Task: estimate the PBEsol result for μ-Ta7Co6.
Answer: volume of the unit cell (hexagonal axes) 540.1 Å³ and number of atoms in the cell 39

Task: estimate the r2SCAN result for rhombohedral ZnCr4TeS7 (R3m, rhombohedral).
Answer: unit cell volume (hexagonal axes, 39 atoms) 737.9 Å³ and volume per atom 18.92 Å³

Task: estimate the MACE-MPA-0 (machine-learned potential) result for tetragonal CoCuAl (I4mm, tetragonal).
Answer: volume of the unit cell 70.91 Å³ and number of atoms in the cell 6

Q: What does MACE-MPA-0 (machine-learned potential) give for Re5Ga (Cmmm)?
A: The volume of the conventional unit cell is 180.6 Å³, the number of formula units Z is 2 and the volume per atom is 15.05 Å³.

Q: What does rSCAN give for cubic Ag2VNbO6 (Fm-3m, cubic)?
A: The conventional cell volume is 463.9 Å³ and the number of atoms in the cell is 40.

Task: estimate the r2SCANh result for pyrite-type SnO2.
Answer: cell volume 131.2 Å³ and number of formula units Z 4

Task: estimate the r2SCAN result for cubic Laves phase NbCo2.
Answer: unit cell volume 311.3 Å³, number of atoms in the cell 24 and volume per atom 12.97 Å³

Q: What does SevenNet-0 (machine-learned potential) give for bcc In?
A: The unit cell volume is 55.68 Å³, the number of atoms in the cell is 2 and the volume per atom is 27.84 Å³.

Q: What does r2SCAN+SOC give for orthorhombic MgLaAgSi2 (F222, orthorhombic)?
A: The cell volume (Z = 4) is 408.0 Å³.

Q: What does LDA give for tetragonal Ir2PtRhAl2 (P4mm, tetragonal)?
A: The unit cell volume (6 atoms) is 81.42 Å³ and the volume per atom is 13.57 Å³.

Task: estimate the r2SCAN+rVV10 result for tetragonal ZrTiRh (I4mm, tetragonal).
Answer: unit cell volume (6 atoms) 102.5 Å³ and volume per atom 17.09 Å³

Q: What does PBEsol give for rhombohedral Au2SnSb (R-3m, rhombohedral)?
A: The cell volume (hexagonal axes) is 270.6 Å³, the number of atoms in the cell is 12 and the volume per atom is 22.55 Å³.

Task: estimate the PBEsol result for tetragonal Zr3Ga2 (P4/mbm, tetragonal).
Answer: unit cell volume (10 atoms) 193.4 Å³

Q: What does PBEsol give for Co3Si2 (R-3m)?
A: The unit-cell volume (hexagonal axes, 30 atoms) is 345.8 Å³.

Q: What does revPBE give for t-HfO2?
A: The volume of the conventional unit cell (6 atoms) is 69.29 Å³.

Q: What does PBE give for monoclinic Sr3Ni2As4 (C2/c, monoclinic)?
A: The unit cell volume is 916.2 Å³ and the number of atoms in the cell is 36.

Task: estimate the rev-vdW-DF2 result for rhombohedral HfSnS2 (R-3m, rhombohedral).
Answer: cell volume (hexagonal axes) 288.3 Å³ and number of atoms in the cell 12

Task: estimate the r2SCAN+U result for Cu4O(PO4)2 (Pnma).
Answer: unit-cell volume (60 atoms) 682.8 Å³

Task: estimate the r2SCAN result for tetragonal SmIr2Ge2 (P4/nmm, tetragonal).
Answer: volume of the unit cell 180.2 Å³ and number of atoms in the cell 10

Q: What does PBEsol give for SrZnF4 (I41/a)?
A: The volume of the unit cell is 342.9 Å³ and the number of atoms in the cell is 24.

Q: What does r2SCAN+U give for rhombohedral Na4FeO2F3 (R-3m, rhombohedral)?
A: The unit cell volume (hexagonal axes, 30 atoms) is 338.4 Å³.

Task: estimate the CHGNet 0.3.0+D3(BJ) (machine-learned potential) result for trigonal WSSe (P-3m1, trigonal).
Answer: volume of the conventional unit cell 112.3 Å³ and number of formula units Z 2

Task: estimate the r2SCAN result for monoclinic Cu4ZnCdSn2S8 (C2, monoclinic).
Answer: unit cell volume 656.1 Å³ and number of formula units Z 2

Q: What does WC give for TaPt2 (I4/mmm)?
A: The volume of the conventional unit cell is 95.79 Å³ and the number of formula units Z is 2.

Task: estimate the PET-OMat-S (machine-learned potential) result for cubic V3CuN (Pm-3m, cubic).
Answer: conventional cell volume 59.22 Å³ and number of formula units Z 1

Q: What does PET-OMAD-S (machine-learned potential) give for orthorhombic BaYAgIn (Imm2, orthorhombic)?
A: The unit cell volume (Z = 2) is 233.5 Å³ and the volume per atom is 29.19 Å³.

Q: What does Stillinger-Weber (force field) give for rhombohedral Zn7S4Se3 (R3m, rhombohedral)?
A: The volume of the conventional unit cell (hexagonal axes) is 885.3 Å³, the number of atoms in the cell is 42 and the volume per atom is 21.08 Å³.

Task: estimate the r2SCAN result for tetragonal Ti4PtZn (P4/mmm, tetragonal).
Answer: cell volume V 95.84 Å³ and number of formula units Z 1

Q: What does HISS give for Hf2IrCo3 (R-3m) (remark: doubtful: the cells may be in different spin or electronic states, so their differences needn't come from the stated change)?
A: The unit cell volume (hexagonal axes, Z = 3) is 274.5 Å³ and the volume per atom is 15.25 Å³.

Task: estimate the SevenNet-l3i5 (machine-learned potential) result for tetragonal PbSnTe2 (P4/mmm, tetragonal).
Answer: cell volume V (4 atoms) 136.9 Å³

Task: estimate the r2SCAN+U result for orthorhombic KFeO2 (Pna21, orthorhombic).
Answer: volume of the unit cell 257.4 Å³ and number of formula units Z 4

Q: What does HSE06 give for trigonal YLaAl2Si2 (P-3m1, trigonal)?
A: The volume of the conventional unit cell is 128.5 Å³ and the number of formula units Z is 1.